{"compound": "Bi3GaO6", "space_group": "Cmc21, #36", "method": "r²SCANh", "calculated energy band gap [eV]": 3.7}
{"compound": "BaAuIn", "space_group": "P-6m2, #187", "method": "hybrid DFT (HSE06)", "density of states within about 0.2 eV of the Fermi energy [states/eV per atom]": 0.548, "mean carrier speed at the Fermi energy [10⁵ m/s]": 6.392, "GH [GPa]": 14.67, "E_VRH [GPa]": 39.00, "C11 [GPa]": 71.18, "C12 [GPa]": 45.17}
{"compound": "Lu2Cr2C3", "space_group": "C2/m, #12", "system": "-0.8% biaxial strain in the (100) plane", "method": "DFT (PBEsol)", "remark": "doubtful: the average over energy may be far from the value at the Fermi level itself, and can even change the other way", "density of states within about 0.2 eV of the Fermi energy [states/eV per atom]": 0.557}
{"compound": "HfTi4Bi4 (100) surface", "space_group": "I4/m, #87", "system": "outermost layer Bi, subsurface Ti", "method": "DFT (r2SCAN)", "surface energy γ [J m-2]": 0.6}
{"compound": "HfZr2Ag", "space_group": "P4/mmm, #123", "system": "+2% biaxial strain in the (110) plane", "method": "OFR2", "density of states within about 0.2 eV of the Fermi energy [states/eV per atom]": 0.817, "mean carrier speed at the Fermi energy [10⁵ m/s]": 2.606, "strain-induced change in total energy [meV per atom]": 6.358, "avg. in-plane stress (+ = tension) [GPa]": 2.514}
{"compound": "BaSiC3", "space_group": "P63/mmc, #194", "method": "DFT (r2SCAN)", "calculated energy band gap [eV]": 0.0}
{"compound": "BaTiTeO6", "space_group": "P312, #149", "system": "conduction electrons", "method": "r²SCAN with spin–orbit coupling", "absolute Seebeck coefficient S(T = 600 K) at doping level N = 1e+18 cm⁻³ [uV/K]": -612, "absolute Seebeck coefficient S(T = 600 K) at doping level N = 1e+19 cm⁻³ [uV/K]": -414, "absolute Seebeck coefficient S(T = 600 K) at doping level N = 1e+20 cm⁻³ [uV/K]": -225, "absolute Seebeck coefficient S(T = 600 K) at doping level N = 1e+21 cm⁻³ [uV/K]": -71}
{"compound": "Ag3PO4", "space_group": "P-43m, #215", "method": "vdW-DF2", "density of states within about 0.2 eV of the Fermi energy [states/eV per atom]": 0.076}
{"compound": "ZrAuLi2", "space_group": "Pmm2", "method": "hybrid DFT (HSE06)", "density of states within about 0.2 eV of the Fermi energy [states/eV per atom]": 0.434, "mean carrier speed at the Fermi energy [10⁵ m/s]": 4.764}
{"compound": "Hf2TiS6", "space_group": "C2/m, #12", "system": "niobium at the hafnium position", "method": "r²SCAN+rVV10 with HSE06 band edges", "number of unpaired electrons per defect of charge +1": 0.00, "number of unpaired electrons per defect of charge 0": 1}
{"compound": "BaPtIrGe2", "space_group": "I-4m2, #119", "method": "DFT (r2SCAN)", "atomic volume [Å3/atom]": 22}
{"compound": "TiNiPd2Pt2", "space_group": "Pmc21, #26", "method": "DFT (r2SCAN)", "titanium site moment [μ_B]": -0.08, "nickel site moment [μ_B]": 0.45}
{"compound": "TmTaGe (001) surface", "space_group": "P4/nmm, #129", "method": "DFT (r2SCAN)", "surface energy γ [J m-2]": 1.1}
{"compound": "InGa2N3", "space_group": "Imm2, #44", "system": "temperature: 300", "method": "r²SCAN+rVV10", "lattice thermal conductivity κL in the c direction at 300 K from the phonon BTE with the r2SCAN functional [W m-1 K-1]": 77.09, "ΔκL/κL from natural to isotopically pure composition (r2SCAN+vdW, 300 K) [%]": 9.5}
{"compound": "HfZrAg", "space_group": "I4mm, #107", "method": "r²SCAN+D3(BJ)-ATM+SOC", "remark": "doubtful: it includes the strain energy of another functional's geometry", "heat of formation [eV atom⁻¹]": -0.1}
{"compound": "Sr2Ir2Ga2B", "space_group": "C2/m, #12", "method": "DFT (r2SCAN)", "density of states at the Fermi level [per eV per atom]": 0.44}
{"compound": "AgBGeSe4", "space_group": "I-4, #82", "method": "DD-RSH-CAM", "energy at which optical absorption first reaches 10 per micrometre [eV]": 2.847, "optical reflectance for 589 nm light [%]": 24.88, "refractive index at 589 nm": 2.991, "k at 589 nm": 0.000, "refractive index at 193 nm": 2.310, "k at 193 nm": 1.747}
{"compound": "YSe2", "space_group": "P21/c", "method": "HSE06 with spin–orbit coupling", "300 K conductivity-to-relaxation-time ratio (undoped) [×10¹⁸ per Ω m s]": 0.00012, "600 K conductivity-to-relaxation-time ratio (undoped) [×10¹⁸ per Ω m s]": 0.057, "900 K conductivity-to-relaxation-time ratio (undoped) [×10¹⁸ per Ω m s]": 0.55}
{"compound": "CsSnBi", "space_group": "P63mc, #186", "method": "r²SCAN shifted to the HSE06 gap with spin–orbit coupling", "long-wavelength refractive index": 4.20, "ion-clamped dielectric constant": 17.6, "refractive index at 589 nm": 3.54, "zero-frequency electronic birefringence Δn(0)": 0.893, "589 nm birefringence": 0.525, "threshold energy for direct absorption of 1 per micrometer [eV]": 0.25}
{"compound": "double perovskite Ba2ScNbO6 (100) surface", "space_group": "Fm-3m, #225", "system": "outermost layer ScNbO4, subsurface Ba2O2 and, on the other side, outermost layer Ba2O2, subsurface ScNbO4", "method": "DFT (r2SCAN)", "average surface energy [J m-2]": 1.18, "filled surface-state level above Ev [eV]": 0.88, "mean surface stress (fxx + fyy)/2 (tension positive) [N/m]": 1.8}
{"compound": "Tl6BrCl5", "space_group": "C2/m, #12", "method": "r²SCAN+rVV10", "E_hull [meV per atom]": 39, "cohesive energy per atom [eV atom⁻¹]": 2.98, "ρ_calc [g/cc]": 6.27, "DFT+SOC formation energy [eV atom⁻¹]": -1.044}
{"compound": "Ca2PtSi2", "space_group": "C2/m", "method": "DFT (r2SCAN)", "calculated Eg (with SOC) [eV]": 0.00}
{"compound": "BaPtGeSi2", "space_group": "I4mm, #107", "method": "DFT (r2SCAN)", "C11 [GPa]": 160, "C12 [GPa]": 59.8, "C13 [GPa]": 53.3, "C33 [GPa]": 141, "C44 [GPa]": 58.2, "C66 [GPa]": 51.3}
{"compound": "PbVO3Cl", "space_group": "Pnma, #62", "method": "r²SCAN+rVV10", "atomic volume [Å3/atom]": 16}